Calculated properties

[r²SCAN] SrAu8Zn4 (I4/mmm, tetragonal): energy above hull = 0.0 meV/atom, cohesive energy = 3.06 eV/atom, states at Fermi level = 0.29 per eV per atom, unenhanced Sommerfeld coefficient = 9.0 mJ/(mol K²), density = 13.84 g/cm³, formation energy with spin-orbit coupling = -0.360 eV/atom
[r²SCAN] Sr2CaPt9 (R-3m, rhombohedral): energy above hull = 32 meV/atom, cohesive energy = 5.51 eV/atom, states at Fermi level = 0.57 per eV per atom, unenhanced Sommerfeld coefficient = 16.1 mJ/(mol K²), density = 14.35 g/cm³, formation energy with spin-orbit coupling = -0.741 eV/atom
[r²SCAN] VPd5Zn (P4/mmm, tetragonal): energy above hull = 87 meV/atom, cohesive energy = 4.08 eV/atom, states at Fermi level = 0.43 per eV per atom, unenhanced Sommerfeld coefficient = 7.14 mJ/(mol K²), density = 10.07 g/cm³
[r²SCAN] Ca2AuGe3 (Fddd, orthorhombic): energy above hull = 4 meV/atom, cohesive energy = 3.87 eV/atom, states at Fermi level = 0.15 per eV per atom, unenhanced Sommerfeld coefficient = 2.16 mJ/(mol K²), density = 6.06 g/cm³, formation energy with spin-orbit coupling = -0.680 eV/atom
[r²SCAN] titanium diarsenide (TiAs2) (I4/mcm, tetragonal): energy above hull = 51 meV/atom, cohesive energy = 4.13 eV/atom, states at Fermi level = 0.21 per eV per atom, unenhanced Sommerfeld coefficient = 1.53 mJ/(mol K²), density = 6.29 g/cm³
[r²SCAN] Sr2Ni4Sn3Sb (P-4m2, tetragonal): energy above hull = 100 meV/atom, cohesive energy = 3.88 eV/atom, states at Fermi level = 0.56 per eV per atom, unenhanced Sommerfeld coefficient = 13.1 mJ/(mol K²), density = 7.10 g/cm³, formation energy with spin-orbit coupling = -0.428 eV/atom
[r²SCAN] BaGaAl (C2, monoclinic): energy above hull = 55 meV/atom, cohesive energy = 3.23 eV/atom, states at Fermi level = 0.27 per eV per atom, unenhanced Sommerfeld coefficient = 1.92 mJ/(mol K²), density = 4.40 g/cm³
[r²SCAN] Mg2Pd3Sn3 (P6_3/mcm, hexagonal): energy above hull = 103 meV/atom, cohesive energy = 3.65 eV/atom, states at Fermi level = 0.36 per eV per atom, unenhanced Sommerfeld coefficient = 6.72 mJ/(mol K²), density = 7.66 g/cm³, formation energy with spin-orbit coupling = -0.451 eV/atom
[r²SCAN] Sc7C2Sb3 (Cmmm, orthorhombic): energy above hull = 56 meV/atom, cohesive energy = 5.15 eV/atom, states at Fermi level = 0.44 per eV per atom, unenhanced Sommerfeld coefficient = 12.5 mJ/(mol K²), density = 5.00 g/cm³, formation energy with spin-orbit coupling = -0.895 eV/atom
[r²SCAN] BaPt2Ga (Pmmn, orthorhombic): energy above hull = 39 meV/atom, cohesive energy = 4.93 eV/atom, states at Fermi level = 0.31 per eV per atom, unenhanced Sommerfeld coefficient = 2.92 mJ/(mol K²), density = 10.44 g/cm³, formation energy with spin-orbit coupling = -0.830 eV/atom
[r²SCAN] Y4Ru2Zn (R-3m, rhombohedral): energy above hull = 55 meV/atom, cohesive energy = 4.67 eV/atom, states at Fermi level = 0.63 per eV per atom, unenhanced Sommerfeld coefficient = 10.43 mJ/(mol K²), density = 6.49 g/cm³
[r²SCAN] YHfZn2 (P4/mmm): energy above hull = 64 meV/atom, cohesive energy = 3.63 eV/atom, states at Fermi level = 0.66 per eV per atom, unenhanced Sommerfeld coefficient = 6.20 mJ/(mol K²), density = 8.31 g/cm³, formation energy with spin-orbit coupling = -0.279 eV/atom
[r2SCAN+rVV10] BaSr3Pd (Pmn2_1, orthorhombic): energy above hull = 6 meV/atom, cohesive energy = 2.77 eV/atom, states at Fermi level = 0.62 per eV per atom, unenhanced Sommerfeld coefficient = 7.35 mJ/(mol K²), density = 3.59 g/cm³
[r²SCAN] Ni6Zn5Ge (Cmmm, orthorhombic): energy above hull = 10 meV/atom, cohesive energy = 3.51 eV/atom, states at Fermi level = 0.51 per eV per atom, unenhanced Sommerfeld coefficient = 14.5 mJ/(mol K²), density = 8.92 g/cm³
[r²SCAN] TiPt2Al4 (R-3m, rhombohedral): energy above hull = 1 meV/atom, cohesive energy = 5.28 eV/atom, states at Fermi level = 0.45 per eV per atom, unenhanced Sommerfeld coefficient = 7.42 mJ/(mol K²), density = 8.21 g/cm³, formation energy with spin-orbit coupling = -0.929 eV/atom
[r²SCAN] Sc5CuAl4 (P4/mmm, tetragonal): energy above hull = 24 meV/atom, cohesive energy = 4.27 eV/atom, states at Fermi level = 0.53 per eV per atom, unenhanced Sommerfeld coefficient = 12.4 mJ/(mol K²), density = 3.48 g/cm³
[r²SCAN] Sr2UHfP4 (P2/m, monoclinic): energy above hull = 5 meV/atom, cohesive energy = 4.99 eV/atom, states at Fermi level = 0.25 per eV per atom, unenhanced Sommerfeld coefficient = 4.72 mJ/(mol K²), density = 6.12 g/cm³, formation energy with spin-orbit coupling = -1.375 eV/atom
[r2SCAN+rVV10] BiGeTe3 (C2/m): energy above hull = 86 meV/atom, cohesive energy = 2.93 eV/atom, states at Fermi level = 0.05 per eV per atom, unenhanced Sommerfeld coefficient = 0.60 mJ/(mol K²), density = 6.87 g/cm³, formation energy with spin-orbit coupling = -0.067 eV/atom
[r²SCAN] ScAuSb2 (P4/nmm): energy above hull = 107 meV/atom, cohesive energy = 3.64 eV/atom, states at Fermi level = 0.29 per eV per atom, unenhanced Sommerfeld coefficient = 2.72 mJ/(mol K²), density = 8.96 g/cm³, formation energy with spin-orbit coupling = -0.500 eV/atom
[r²SCAN] La2YMg3 (P4/mmm, tetragonal): energy above hull = 8 meV/atom, cohesive energy = 2.97 eV/atom, states at Fermi level = 1.09 per eV per atom, unenhanced Sommerfeld coefficient = 15.48 mJ/(mol K²), density = 4.04 g/cm³
[r²SCAN] Ag6PuF12 (R-3): energy above hull = 56 meV/atom, cohesive energy = 3.53 eV/atom, states at Fermi level = 0.48 per eV per atom, unenhanced Sommerfeld coefficient = 21.7 mJ/(mol K²), density = 6.18 g/cm³, formation energy with spin-orbit coupling = -1.905 eV/atom
[r²SCAN] AcPt2Si2 (P4/nmm): energy above hull = 0.0 meV/atom, cohesive energy = 5.95 eV/atom, states at Fermi level = 0.51 per eV per atom, unenhanced Sommerfeld coefficient = 5.95 mJ/(mol K²), density = 11.64 g/cm³, formation energy with spin-orbit coupling = -1.097 eV/atom
[r2SCAN+rVV10] Ba4As (Fdd2, orthorhombic): energy above hull = 60 meV/atom, cohesive energy = 3.02 eV/atom, states at Fermi level = 0.15 per eV per atom, unenhanced Sommerfeld coefficient = 1.70 mJ/(mol K²), density = 3.75 g/cm³
[r2SCAN+rVV10] Rb2LiPdBr6 (R-3m, rhombohedral): energy above hull = 37 meV/atom, cohesive energy = 2.96 eV/atom, states at Fermi level = 0.21 per eV per atom, unenhanced Sommerfeld coefficient = 5.0 mJ/(mol K²), density = 4.42 g/cm³
[r²SCAN] Ce2NiGa10 (I4/mmm): energy above hull = 0.0 meV/atom, cohesive energy = 3.66 eV/atom, states at Fermi level = 0.23 per eV per atom, unenhanced Sommerfeld coefficient = 7.2 mJ/(mol K²), density = 7.10 g/cm³
[r²SCAN] Sc5TiIn6 (Immm, orthorhombic): energy above hull = 0.0 meV/atom, cohesive energy = 3.78 eV/atom, states at Fermi level = 0.48 per eV per atom, unenhanced Sommerfeld coefficient = 13.7 mJ/(mol K²), density = 6.11 g/cm³
[r²SCAN] HfOsSi (P-62m, hexagonal): energy above hull = 18 meV/atom, cohesive energy = 7.27 eV/atom, states at Fermi level = 0.40 per eV per atom, unenhanced Sommerfeld coefficient = 2.82 mJ/(mol K²), density = 14.08 g/cm³, formation energy with spin-orbit coupling = -0.887 eV/atom
[r2SCAN+rVV10] AgMgSnSe4 (Imma, orthorhombic): energy above hull = 98 meV/atom, cohesive energy = 3.30 eV/atom, states at Fermi level = 0.35 per eV per atom, unenhanced Sommerfeld coefficient = 5.74 mJ/(mol K²), density = 5.65 g/cm³, formation energy with spin-orbit coupling = -0.543 eV/atom
[r²SCAN] Sc4C2ON (I-4m2, tetragonal): energy above hull = 89 meV/atom, cohesive energy = 6.55 eV/atom, states at Fermi level = 0.36 per eV per atom, unenhanced Sommerfeld coefficient = 6.80 mJ/(mol K²), density = 4.06 g/cm³
[r²SCAN] Sc5Ga (Cm, monoclinic): energy above hull = 86 meV/atom, cohesive energy = 4.02 eV/atom, states at Fermi level = 0.58 per eV per atom, unenhanced Sommerfeld coefficient = 8.22 mJ/(mol K²), density = 3.56 g/cm³
[r²SCAN] Fe2Pt5Ga (Pbam, orthorhombic): energy above hull = 1 meV/atom, cohesive energy = 5.49 eV/atom, states at Fermi level = 0.45 per eV per atom, unenhanced Sommerfeld coefficient = 8.48 mJ/(mol K²), density = 16.55 g/cm³, formation energy with spin-orbit coupling = -0.392 eV/atom
[r2SCAN+U] Ba3YFe2O9 (P-3m1): energy above hull = 50 meV/atom, states at Fermi level = 0.16 per eV per atom, unenhanced Sommerfeld coefficient = 5.7 mJ/(mol K²), density = 6.21 g/cm³